DFT results

At the r²SCAN+rVV10 level, GdVO4 (100) on a rhombohedral InSe (0001) substrate shows a work of separation per unit area of 0.30 J/m2, a shortest interfacial contact distance of 3.09 Å and an interfacial dipole of 0.15 eV. At the HSE06+SOC level, holes in Y2CrN4 [P21/m] shows a (S²σ/τ)_max at room temperature of 11 ×10¹⁰ W/(m K² s), a (S²σ/τ)_max at T = 600 K of 22 ×10¹⁰ W/(m K² s) and a (S²σ/τ)_max at T = 900 K of 28 ×10¹⁰ W/(m K² s). At the r2SCAN level, HfTi2InC [P4/mmm] shows a N(EF) of 0.52 per eV per atom. At the HSE06 level, cubic Cs2NaAlF6 [Fm-3m] (-2% biaxial strain in the (001) plane) shows a calculated density of 4.413 g/cc, an average nearest-neighbor distance of 2.132 Å, a shortest Al–neighbor distance in the first coordination shell of 1.832 Å, a longest Al–X distance (X = first-shell neighbor) of 1.836 Å and a strain perpendicular to the (001) plane of 3.338 %.